formula  symmetry  system  functional  result
Ga₀.₆₂₅Al₀.₃₇₅As/Ge interface on a (110) Ge substrate  -  -  HSE06+SOC  barrier height for holes going from the first layer to the second layer -0.839 eV; theoretical bandgap of the first layer 1.813 eV; theoretical bandgap of the second layer 0.716 eV
Fd-3m YIr2(110) on Pnma GeS(001)  -  -  r²SCAN+rVV10  shortest film–substrate distance 2.27 Å; interface dipole (ID) 0.19 eV
Ca1 Mg6 O8 Zn1  P4/mmm, No. 123  -  DFT (r2SCAN)  per-atom electron population of the occupied Zn(3d) states 10; occupied Zn 3d band center relative to the valence band maximum -5.05 eV; per-atom electron population of the occupied O(2p) states 5.5; occupied O 2p band center relative to the valence band maximum -2.49 eV
Hf3 Ti1  P6₃/mmc, No. 194  -  DFT (r2SCAN)  Hf 5d partial density of states at the Fermi level per eV per Hf atom 0.52; Ti 3d partial density of states at the Fermi level per eV per Ti atom 0.94
La2 Ni1 O5  P2₁/m, No. 11  -  r²SCAN+U  density 5.74 g cm⁻³; formation energy with respect to competing phases 241 meV per atom
fassinaite (Pb₂(CO₃)(S₂O₃))  -  -  DFT (r2SCAN)  V_zz at the Pb nucleus -17.5 ×10²¹ V/m²; η_Q(Pb) 0.43; V_zz at the C nucleus 2.96 ×10²¹ V/m²; η_Q(C) 0.13
Ca3 Ga1 Si3  Imm2, No. 44  -  DFT (r2SCAN)  absorption cross section per particle volume (C_abs/V) for a small sphere immersed in water, 400 to 700 nm 10 μm²/μm³; absorption cross section per particle volume (C_abs/V) for a small sphere immersed in water, 700 to 1350 nm 9.8 μm²/μm³
Ba1 Li2 Se2  I4/mmm, No. 139  on the lattice of Li2BaTe2  rSCAN  theoretical minimum direct energy gap 2.344 eV